compound, space group, method, result
AlGeO3, P-31m, DFT (r2SCAN), cell volume 116.5 Å³; number of formula units Z 2; volume per atom 11.65 Å³
VMnBe4, #216, DFT (r2SCAN), cell volume 226.3 Å³; number of atoms in the cell 24; volume per atom 9.430 Å³